Q: What does LDA give for InB₂N₂P (space group P3m1, trigonal)?
A: The unit-cell volume is 64.13 Å³ and the number of formula units Z is 1.

Task: estimate the r2SCAN+rVV10 result for Zn₁₁Sn₃Ge₄Sb₂Te₁₀ (space group P3m1, trigonal).
Answer: conventional cell volume (30 atoms) 848.4 Å³